Simulation summary

Within r²SCAN+U, O30PoW9 [P1] is found to have an E_f of -2.03 eV atom⁻¹.